First-principles data

1. Li4(BH4)Cl3 [Cc]: r²SCAN maximum shear-mode piezoelectric charge coefficient 29.4 pC/N, maximum thickness-shear electromechanical coupling coefficient k² 12.1 %